Computed values

When TiPd2Ag (Pmmn) is calculated with MACE-MPA-0 (machine-learned potential), the volume of the unit cell is 126.8 Å³, the number of atoms in the cell is 8 and the volume per atom is 15.85 Å³.
When Cs₃Mg₃Br₅Cl₄ (P1̄) is calculated with PBEsol+D3(BJ), the volume of the unit cell is 417.1 Å³, the number of formula units Z is 1 and the volume per atom is 27.80 Å³.
When Pd5Au4Bi (P4/mmm) is calculated with DFT-r2SCAN, the volume of the unit cell (Z = 1) is 171.2 Å³ and the volume per atom is 17.12 Å³.
When NiPdCl₄ (P2₁/m) is calculated with r²SCAN+U+rVV10, the volume of the unit cell (Z = 2) is 269.2 Å³.
We ran DFT-r2SCAN on MgZrPtAg (F4̄3m) and found that its volume of the unit cell (Z = 4) is 287.3 Å³ and its volume per atom is 17.96 Å³.
We ran r²SCAN+U on Na₃MnCr₃O₈ (R3̄m) and found that its volume of the unit cell (hexagonal axes, Z = 3) is 482.4 Å³ and its volume per atom is 10.72 Å³.
When NaLiTmTl₅ (P4/mmm) is calculated with DFT-r2SCAN, the volume of the unit cell (8 atoms) is 209.0 Å³ and the volume per atom is 26.12 Å³.
When ZrTa₅C₆ (C2/m) is calculated with DFT-r2SCAN, the volume of the unit cell is 273.1 Å³ and the number of atoms in the cell is 24.
When Mg7ZnS8 (P3m1) is calculated with MACE-MPA-0 (machine-learned potential), the volume of the unit cell is 364.8 Å³ and the number of atoms in the cell is 16.
When BaSrW₂O₈ (I4̄) is calculated with DFT-PBEsol, the volume of the unit cell is 370.4 Å³ and the number of formula units Z is 2.
When CaSbO₂I (I4mm) is calculated with r²SCAN+rVV10, the volume of the unit cell is 200.8 Å³ and the number of formula units Z is 2.
When Ni₃Sn₄ (C2/m) is calculated with DFT-PBE, the volume of the unit cell is 256.9 Å³, the number of atoms in the cell is 14 and the volume per atom is 18.35 Å³.
We ran r²SCAN+rVV10 on Sc₂PtNiZn₄ (Amm2) and found that its volume of the unit cell (16 atoms) is 254.0 Å³ and its volume per atom is 15.88 Å³.
We ran DFT-r2SCAN on Mg₂Ta₂O₇ (P2₁/c) and found that its volume of the unit cell is 544.3 Å³ and its number of atoms in the cell is 44.
We ran rev-vdW-DF2 on Zn₂GeS₃ (P3m1) and found that its volume of the unit cell is 133.3 Å³ and its number of atoms in the cell is 6.
We ran DFT-PBEsol on Be₂SSe (P4̄m2) and found that its volume of the unit cell is 62.33 Å³, its number of atoms in the cell is 4 and its volume per atom is 15.58 Å³.
We ran r²SCAN+rVV10 on Pb(OH)₄ (I4₁) and found that its volume of the unit cell (Z = 4) is 329.8 Å³ and its volume per atom is 9.160 Å³.
We ran r²SCAN+rVV10 on La₈Ru₃I₄ (R3̄m) and found that its volume of the unit cell (hexagonal axes) is 1479 Å³ and its number of formula units Z is 3.
When In₅GaP₆ (P3m1) is calculated with GFN1-xTB (tight binding), the volume of the unit cell (Z = 1) is 309.5 Å³.
We ran HISS on Co₂PdPt₅ (I4/mmm) and found that its volume of the unit cell is 234.0 Å³ and its number of atoms in the cell is 16.
We ran DFT-r2SCAN on NbSeI (F-43m) and found that its volume of the unit cell is 1293 Å³, its number of formula units Z is 16 and its volume per atom is 26.94 Å³.
When zincblende ZnS is calculated with DFT-PBEsol, the volume of the unit cell is 153.7 Å³ and the number of atoms in the cell is 8.
We ran r²SCAN+D4 on Ga₃AlTeSe₃ (P1) and found that its volume of the unit cell is 642.0 Å³ and its number of formula units Z is 3.
We ran DFT-PBEsol on ZrTi₂CuIn₂ (I4/mmm) and found that its volume of the unit cell is 428.0 Å³ and its number of atoms in the cell is 24.
We ran DFT-r2SCAN on Na₄Cd₂Si₃O₁₀ (C2/c) and found that its volume of the unit cell is 1005 Å³ and its number of formula units Z is 4.
We ran MACE-MPA-0 (machine-learned potential) on In₂Al₃BN₆ (P3m1) and found that its volume of the unit cell is 138.8 Å³ and its number of formula units Z is 1.
We ran DFT-r2SCAN on Zr₂IrCu (Pmc2₁) and found that its volume of the unit cell (8 atoms) is 145.1 Å³.
When SiSn (P3m1) is calculated with GFN1-xTB (tight binding), the volume of the unit cell is 163.9 Å³ and the number of atoms in the cell is 6.
We ran DFT-r2SCAN on La₄Ni₃Sn (Pmm2) and found that its volume of the unit cell is 200.9 Å³ and its number of formula units Z is 1.
When SrRu2O6 (P63/mcm) is calculated with DFT-r2SCAN, the volume of the unit cell (Z = 2) is 247.2 Å³.
We ran DFT-r2SCAN on Ba₂SnTcO₆ (Fm3̄m) and found that its volume of the unit cell is 548.4 Å³ and its number of formula units Z is 4.
We ran MACE-MPA-0 (machine-learned potential) on Mg₈CuAuO₁₀ (P4/m) and found that its volume of the unit cell is 202.3 Å³, its number of formula units Z is 1 and its volume per atom is 10.11 Å³.